Computed values

crystal & space group & functional & electron density-of-states effective mass [m_0] & N$_{C}$ (300 K) [per cm³] & E$_{CB2}$ − E$_{CB1}$ [eV] & hole effective mass m$_{p}$* [m_0] & density of states effective mass of holes [m_0] & valence band effective density of states N$_{v}$ at 300 K [per cm³] \\
\hline
monoclinic LaDy$_{3}$S$_{6}$ & P2$_{1}$/m & DFT (r2SCAN) & 0.81 & 1.8e+19 & 0.61 & 0.68 & 0.84 & 1.9e+19 \\